ScInS3 (space group Cmc2_1), two-dimensional structure, 1 layer | r²SCAN+D3(BJ) | energy of cleavage: 0.32 J/m²
FeCuO (space group P4/nmm), two-dimensional structure, 1 layer | rVV10 (remark: not the ground state) | energy of cleavage: 0.88 J/m²
ordered W0.5Mo0.5STe (space group P2/m), two-dimensional structure, 1 layer | PET-OMAD-S+D3(BJ) (machine-learned potential) | energy of cleavage: 0.95 J/m²
TaW2S3Se3 (space group Cm), two-dimensional structure, 3 layers | rVV10 | energy of cleavage: 0.52 J/m²
ordered Hf0.5Zr0.5SSe (space group C2/m), two-dimensional structure, 1 layer | rVV10 | energy of cleavage: 0.37 J/m²
GeP (space group P-3m1), two-dimensional structure, 3 layers | r²SCAN+D3(BJ) | energy of cleavage: 0.30 J/m²
TiSn4S5Se5 (space group Cm), sheet, 1 layer | rVV10 | energy of cleavage: 0.36 J/m²
InClBr2 (space group C2), sheet, 1 layer | HSE06+D3 | energy of cleavage: 0.12 J/m²
Sn2TeSe6 (space group C2/m), two-dimensional structure, 2 layers | r²SCAN+D3(BJ) | energy of cleavage: 0.31 J/m²
Bi2STeI2 (space group Pm), two-dimensional structure, 2 layers | r²SCAN+D3(BJ) | energy of cleavage: 0.23 J/m²
AlAsSiS (space group P3m1), two-dimensional structure, 2 layers | rVV10 | energy of cleavage: 0.33 J/m²
NbSe2I2 (space group C2/m), two-dimensional structure, 2 layers | PET-OMAD-S+D3(BJ) (machine-learned potential) | energy of cleavage: 0.53 J/m²
LaAt3 (space group Cmcm), sheet, 2 layers | PET-MAD-S 1.6+D3(BJ) (machine-learned potential) | energy of cleavage: 0.29 J/m²
Hf2PtS3Se3 (space group Cm), two-dimensional structure, 2 layers | HSE06+D3 | energy of cleavage: 0.29 J/m²
AgCrP2S6 (space group P2/c), two-dimensional structure, 1 layer | r²SCAN+rVV10 (remark: not the ground state) | energy of cleavage: 0.26 J/m²